{"formula": "LaSc2Zn6", "sg": "P6/mmm", "xc": "r2SCAN", "field gradient Vzz (La) [×10²¹ V/m²]": 19.7, "field gradient's asymmetry (La)": 0.00, "quadrupole coupling size (La) [MHz]": 98.0, "highest NQR line (La) [MHz]": 21.0, "field gradient Vzz (Sc) [×10²¹ V/m²]": -2.20, "field gradient's asymmetry (Sc)": 0.00}
{"formula": "hexagonal LiO", "sg": "P63/mmc", "xc": "G0W0+BSE", "binding energy of the lowest direct exciton [eV]": 2.551, "energy of the lowest bright exciton [eV]": 4.176, "refractive index at 589 nm with excitons": 1.606}
{"formula": "BaAg4Al9", "sg": "I4/mcm", "xc": "r2SCAN", "interband ε2 (0.5 eV)": 131, "interband ε2 (0.75 eV)": 87, "interband ε2 (1 eV)": 59, "interband ε2 (1.25 eV)": 40, "interband ε2 (1.5 eV)": 32, "interband ε2 (2 eV)": 24}
{"formula": "Li2CdPbO4", "sg": "I-42m", "xc": "evGW@r2SCAN", "calculated smallest direct gap [eV]": 2.542}
{"formula": "β-gallium(II) sulfide", "case": "free holes", "xc": "HSE06 with spin–orbit coupling", "Seebeck coefficient at 600 K (doping 1e+18 per cm³) [μV/K]": 577, "Seebeck coefficient at 600 K (doping 1e+19 per cm³) [μV/K]": 380, "Seebeck coefficient at 600 K (doping 1e+20 per cm³) [μV/K]": 188}
{"formula": "Zn5Ga6", "sg": "C2/m", "xc": "r2SCAN", "interband ε2 (0.5 eV)": 91, "interband ε2 (0.75 eV)": 78, "interband ε2 (1 eV)": 74, "interband ε2 (1.25 eV)": 63, "interband ε2 (1.5 eV)": 61, "interband ε2 (2 eV)": 45}
{"formula": "In8Sn2O15(113)", "sg": "C2/c", "xc": "r2SCAN", "work function [eV]": 3.85}
{"formula": "Rb2ThSi3O9", "sg": "P63/m", "xc": "r2SCAN", "quadrupole coupling size (Th) [MHz]": 81.2, "highest NQR line (Th) [MHz]": 24.4, "field gradient Vzz (Si) [×10²¹ V/m²]": 3.13, "field gradient's asymmetry (Si)": 0.92}
{"formula": "Ca5Ga6O14", "sg": "Cmc21", "case": "substitutional Si on the Ga site (Si_Ga), site 8b at 0.14 0.15 0.74, in the growth that favours it most", "xc": "r2SCAN with HSE06 band edges", "remark": "further charges may be stable", "formation energy with Fermi level in mid gap [eV]": -0.46}
{"formula": "CuIn2Se2S2", "sg": "C2", "xc": "HSE06", "calculated band gap [eV]": 0.00}
{"formula": "LaRhCuGa2", "sg": "P4/nmm", "xc": "r2SCAN", "bulk modulus [GPa]": 103}
{"formula": "Ba2GeS4", "sg": "P21/m", "xc": "r2SCAN+rVV10", "elastic constant (C46) [GPa]": -2.8}
{"formula": "BaSrCaMgSi2O8", "sg": "P3m1", "xc": "r2SCAN", "mean Bader charge (Ba) [e]": 1.62, "mean Bader charge (Sr) [e]": 1.62, "mean Bader charge (Ca) [e]": 1.63, "mean Bader charge (Mg) [e]": 1.77, "mean Bader charge (Si) [e]": 3.30, "mean Bader charge (O) [e]": -1.65}
{"formula": "BaVSe3", "sg": "Cmc21", "xc": "r2SCAN+rVV10", "plasma frequency [eV]": 0.27, "rms Fermi velocity [×10⁵ m/s]": 1.72, "lowest plasma frequency [eV]": 0.25, "highest plasma frequency [eV]": 0.29, "spin polarisation of current [%]": 95}
{"formula": "amorphous Si4O5N2", "case": "Ge on Si's site, mean over sites", "xc": "r2SCAN", "remark": "the same calculation in HSE06 failed its lab check in oxides; a learned potential made the glass", "transition level above valence band (+1/0) [eV]": -0.36, "transition level above valence band (0/-1) [eV]": 3.49, "transition level above valence band (-1/-2) [eV]": 3.21, "transition level above valence band (0/-2) [eV]": 3.35}
{"formula": "Cs3RbSc2Br9", "sg": "P-3m1", "xc": "r2SCAN+rVV10", "magnetisation [T]": 0.021, "spin polarisation at Fermi level [%]": 100}